Compound; Space group; Method; Remark; Net moment [μB/formula unit]
YAlI (yttrium aluminum iodide); P-3m1, no. 164; r2SCAN+rVV10; -; 0.00
Te7SCl2; P1; r2SCAN+D4; -; 0.00
In3MoO6; Ibca; r2SCAN+U; -; 0.00
Fe-Co-Al compound FeCo2Al4; I4/mmm, no. 139; r2SCAN; -; 0.22
KAu; Fm-3m; rev-vdW-DF2; -; 0.00
Sr-Mg-Hg compound SrMg3Hg; P4/nmm, no. 129; r2SCAN; -; 0.00
KPtPaTe3 (potassium platinum protactinium telluride); Cmcm, no. 63; r2SCAN+rVV10; -; 0.00
Hf-Mn-Rh-Ni compound HfMnRhNi; F-43m, no. 216; revTPSS; another spin order may be lower; 4.37
KSbSe2; Cc, no. 9; r2SCAN+rVV10; -; 0.00
Fe3Zn; Immm; PBEsol+SOC; another spin order may be lower; 6.61
HfTa4As5; I41md; r2SCAN+rVV10; -; 0.00
BaSi2As2; P42mc, no. 105; r2SCAN; -; 0.00
CsIF6; R-3, no. 148; r2SCAN+rVV10; -; 0.00
Ru-Rh-Co compound RuRh4Co5; P4/mmm, no. 123; PBEsol; "doubtful: it relaxed to a cell whose proportions differ from the given one's by over 8%; another spin order may be lower"; 12.19
FeBr2; P-3m1; RPBE; it relaxed far from the starting structure; 4.00
Co-Pd compound CoPd; R-3m, no. 166; PBEsol; -; 2.17
Ta5Ge3C; P63/mcm, no. 193; r2SCAN; -; 0.00
LaAcCu2O6; R32; r2SCAN+U; -; 0.00
LaAg7Al5; Imm2; r2SCAN; -; 0.00
Co-Al compound Co3Al; Fm-3m, no. 225; r2SCAN; -; 4.9
TaNb2Co8Ni; Pmm2; PBE; another spin order may be lower; 3.63
PtBrCl; Cm, no. 8; r2SCAN+D4; -; 0.00
HfSnF6 (hafnium tin fluoride); C2/m, no. 12; r2SCAN+rVV10; -; 0.00
MoAl2BO6; Pnma, no. 62; r2SCAN+U; -; 0.00
Al3SbBr6; P21, no. 4; r2SCAN+rVV10; -; 0.00
Ba2NiO4 (barium nickel oxide); Fd-3m, no. 227; PBEsol+SOC; doubtful; 0.00